First-principles data

Task: estimate the DFT (r2SCAN) result for thallium manganese protactinium sulfide (Tl3Mn2PaS6) (C2/m).
Answer: computed band-gap energy 1.2 eV

Q: What does hybrid DFT (HSE06) give for rock salt scandium bismuthide (Fm-3m)?
A: The computed band-gap energy is 0.0 eV.

Q: What does LDA (VWN) give for Cl6CsI (R-3m)?
A: The computed band-gap energy is 2.2 eV.

Q: What does hybrid DFT (HSE06) give for BaF2HMnO2PY2 (R3m)?
A: The computed band-gap energy is 2.5 eV.